| crystal | space group | case | theory | remark | result |
|---|---|---|---|---|---|
| MgNiRh2B | P4/mmm | - | DFT (r2SCAN) | metallic, and in good metals electrons carry most of the heat | bulk modulus divided by modulus of rigidity 1.91; longitudinal elastic wave velocity (vl) 6.32 km/s; shear wave velocity 3.51 km/s; average sound speed v_avg 3.91 km/s; Debye temperature (ΘD) 498 K; κL,min 1.4 W m⁻¹ K⁻¹ |
| Al1 B1 Ga3 Sb5 | R3m | biaxially strained by +3% in the (0001) plane | DFT (r2SCAN) | - | electronic density of states near the Fermi level (within about 0.2 eV) 0.051 states/eV per atom; strain energy 18.38 meV atom⁻¹; mean in-plane stress σ∥ (positive = tensile) 3.457 GPa |
| Ba5 Ge1 Sb2 | Pnma | - | r²SCAN + SOC | - | valence-band spin splitting 0.00 meV; linear-in-k valence-band spin-splitting parameter 0.00 eV Å; energy separation of the spin-split conduction bands 0.00 meV; spin-splitting parameter α of the conduction band 0.00 eV Å |
| S5 Sm2 Zr1 | Pnma | - | DFT (r2SCAN) | - | rms displacement u_rms of S along [100] at T = 298 K 0.086 angstrom; rms displacement of S along the b axis at 298 K 0.080 angstrom; rms vibrational amplitude of sulfur in the c direction at 298 K 0.080 angstrom |
| Ge1 Li2 S4 Sr1 | I-42m | germanium vacancy defect | r²SCAN with HSE06 band edges | further charges may be stable | (+2/0) thermodynamic transition level above the valence band edge 1.55 eV; (+2/0) thermodynamic transition level below the conduction band edge 1.69 eV; (0/-2) thermodynamic transition level above the valence band edge 1.56 eV; (0/-2) thermodynamic transition level below the conduction band edge 1.69 eV; (-2/-4) thermodynamic transition level above the valence band edge 2.89 eV; (-2/-4) thermodynamic transition level below the conduction band edge 0.36 eV |
| Y3GaC | Pm-3m | - | DFT (r2SCAN) | - | small-sphere absorption in water over the 400–700 nm range 12 μm²/μm³; small-sphere absorption in water over the 700–1350 nm range 4.1 μm²/μm³ |
| Ge4 Ni5 Pd3 | Pm | palladium-site zinc (site 1 of 3), 1 out of 6 | PET-MAD-S 1.6 (machine-learned potential) | - | ΔE_sub 0.92 eV |
| B3 Mo5 | I4/mcm | - | DFT (r2SCAN) | - | average on-site IFC (Mo) 257 N/m; average on-site IFC (B) 170 N/m |
| Co5 Ga4 Ge1 | P4/mmm | - | DFT (r2SCAN) | - | D(EF) 0.34 per eV per atom |
| Sr2InBiN | P4/mmm | - | r²SCAN+rVV10 | - | N(EF) with SOC 0.17 per eV per atom |
| Ge1 La2 N1 | Cmcm | - | DFT (r2SCAN) | - | unscreened free-carrier plasma energy ħω_p 2.19 eV; minimum unscreened plasma energy over polarizations 1.40 eV; lowest volume plasmon energy Ep 11.53 eV; solar-weighted absorptance of an optically thick sample 58 %; luminous transmittance T_lum for a 10 nm thin film 40 %; hyperbolic bandwidth 0.00 eV |
| InCrO2 | C2/m | - | DFT (r2SCAN) | - | volume per atom 12.6 Å³/atom |
| (101) As1 Ba1 F1 Mn1 surface | P4/nmm | As termination above MnF, from the bulk band edges | hybrid DFT (HSE06) | - | E_vac − E_CBM 2.82 eV |
| Ca4 In5 Mg1 | P4/mmm | - | DFT (r2SCAN) | - | Im ε_inter at ħω = 3 eV 9.3; Im ε_inter at ħω = 5 eV 4.1 |
| Co1 Hf2 In1 | C2/m | - | DFT (r2SCAN) | - | single-crystal elastic constant C11 167 GPa; single-crystal elastic constant C12 97.5 GPa; single-crystal elastic constant C13 70.9 GPa; single-crystal elastic constant C22 173 GPa; single-crystal elastic constant C23 73.1 GPa; single-crystal elastic constant C33 197 GPa |
| LiTlMoF6 | C2 | - | r²SCAN+U | - | NN Mo–F separation 1.94 angstrom; NN Li–F separation 1.98 angstrom; NN Tl–F separation 2.72 angstrom |